DFT results

- tetragonal Ni$_6$TiGe (space group P4/mmm, no. 123): r2SCAN meta-GGA formation energy from the elements -0.34 eV atom⁻¹
- Hg5S3Te2 (space group R3m): DFT (PBEsol) formation energy from the elements -0.14 eV atom⁻¹